Stillinger-Weber (force field) gives Zn2Cd2S3Se (Amm2) a unit-cell volume of 368.1 Å³ and a number of formula units Z of 2.
r²SCAN+SOC gives BaPdCdGa (R3m) a unit cell volume (hexagonal axes) of 317.9 Å³ and a number of atoms in the cell of 12.
r2SCAN meta-GGA gives VNi2Pt5 (Pbam) a volume of the unit cell of 222.9 Å³ and a number of atoms in the cell of 16.
DFT (PBEsol) predicts that LiICl2 (P63/mmc) has a conventional cell volume of 211.5 Å³ and a number of formula units Z of 2.
r2SCAN meta-GGA predicts that InTaO4 (C2/m) has a cell volume of 342.0 Å³ and a number of atoms in the cell of 24.
HSE06 hybrid DFT gives Li3N (Pm-3n) a unit-cell volume (Z = 2) of 62.00 Å³ and a volume per atom of 7.750 Å³.
r²SCAN+rVV10 gives Cs2LiRuBr6 (P-3m1) a unit cell volume (Z = 1) of 302.2 Å³ and a volume per atom of 30.22 Å³.
optB86b-vdW gives CaPtN (P42/mmc) a unit cell volume (6 atoms) of 100.4 Å³.
DFT (PBE) gives ScHf3Ni2 (Fmm2) a unit cell volume (24 atoms) of 436.1 Å³.
SCAN+rVV10 gives Te3As4 (R-3m) a conventional cell volume (hexagonal axes, Z = 3) of 521.9 Å³.
rev-vdW-DF2 gives SnGeS2Se2 (C2/m) a cell volume V of 281.5 Å³, a number of formula units Z of 2 and a volume per atom of 23.46 Å³.
mBEEF gives Pt3HgIn2 (P4/mmm) a unit cell volume (6 atoms) of 103.9 Å³ and a volume per atom of 17.31 Å³.